Computed values

When Dy4Rh3Pd2Bi4 (P-43m) is calculated with DFT (r2SCAN), the ΔEf is -0.83 eV per atom.